First-principles data

r²SCAN+U+rVV10 predicts that S3Zr [P21/m] has a unit cell volume (Z = 2) of 167.4 Å³.